First-principles data

SevenNet-l3i5 (machine-learned potential) predicts that LaMoCuAl5 [C2] has a unit cell volume (Z = 2) of 301.9 Å³. r²SCAN+rVV10 predicts that PuBr2F [P63/mmc] has a volume of the unit cell of 203.4 Å³ and a number of formula units Z of 2. PBE+D3(BJ) gives Ga5Al3Se8 [P3m1] a unit cell volume of 392.7 Å³ and a number of atoms in the cell of 16. DFT (PBEsol) predicts that MgHf4C2As [P-6m2] has a unit cell volume of 133.6 Å³ and a number of atoms in the cell of 8.